DFT results

With r2SCAN, we obtain for CaScGa intermetallic in P4/nmm, tetragonal a plasma frequency of 0.61 eV, a r.m.s. Fermi speed of 1.83 ×10⁵ m/s, a ρλ of 320 ×10⁻¹⁶ Ω m², a minimum unscreened plasma frequency of 0.53 eV, a maximum plasma frequency of 0.64 eV and a resistivity–mean free path product along the best axis of 280 ×10⁻¹⁶ Ω m².

Calculations on NbNi14Al intermetallic in P4/mmm, tetragonal with r2SCAN yield a plasma frequency of 2.95 eV, a r.m.s. Fermi speed of 1.91 ×10⁵ m/s, a ρλ of 15.4 ×10⁻¹⁶ Ω m², a minimum unscreened plasma frequency of 2.46 eV, a maximum plasma frequency of 3.17 eV and a resistivity–mean free path product along the best axis of 14.2 ×10⁻¹⁶ Ω m².

With r2SCAN, we obtain for HfZr3Rh2 in P4mm a plasma frequency of 3.89 eV, a r.m.s. Fermi speed of 3.95 ×10⁵ m/s, a ρλ of 13.9 ×10⁻¹⁶ Ω m², a minimum unscreened plasma frequency of 3.35 eV, a maximum plasma frequency of 4.13 eV and a resistivity–mean free path product along the best axis of 12.4 ×10⁻¹⁶ Ω m².

Calculations on ZrW2Mn9 intermetallic in R-3m, rhombohedral with r2SCAN yield a plasma frequency of 1.49 eV, a r.m.s. Fermi speed of 1.10 ×10⁵ m/s, a ρλ of 26.9 ×10⁻¹⁶ Ω m², a minimum unscreened plasma frequency of 0.96 eV, a maximum plasma frequency of 1.69 eV and a resistivity–mean free path product along the best axis of 21.4 ×10⁻¹⁶ Ω m².